AgBe2AlTe4 (I-42m) (temperature: 900, carriers: electrons, doping: 19) was studied in strained cells' stresses (r2SCAN+rVV10), where its longitudinal elastic constant c_l (input to AMSET) equals 91 GPa.

Bi3Mo2AsO12 (P1) was studied in strained cells' stresses (r2SCAN), where its longitudinal elastic constant c_l (input to AMSET) equals 97 GPa.

MgHg3S4 (P-43m) was studied in strained cells' stresses (r2SCAN+rVV10), where its longitudinal elastic constant c_l (input to AMSET) equals 80 GPa.

Within strained cells' stresses (r2SCAN), Cd5OS4 (I-4m2) is found to have a longitudinal elastic constant c_l (input to AMSET) of 89 GPa.

Bi2PdO4 (P4/ncc) was studied in strained cells' stresses (r2SCAN), where its longitudinal elastic constant c_l (input to AMSET) equals 85 GPa.

SiTeS (P21/c) was studied in strained cells' stresses (r2SCAN), where its longitudinal elastic constant c_l (input to AMSET) equals 15 GPa.